DFT results

[r2SCAN meta-GGA] non-crystalline Si0.52Al0.36B0.12O1.76 (remark: a learned potential made the glass): zero-frequency dielectric constant = 4.949
[r2SCAN meta-GGA] non-crystalline Hf0.58Zr0.36Ta0.06O2.03 (remark: a learned potential made the glass): zero-frequency dielectric constant = 20.7
[r2SCAN meta-GGA] non-crystalline In0.83Zn0.17O1.42 (remark: a learned potential made the glass): zero-frequency dielectric constant = 15.235
[r2SCAN meta-GGA] non-crystalline Sn0.51Zn0.49O1.51 (remark: a learned potential made the glass): zero-frequency dielectric constant = 13.559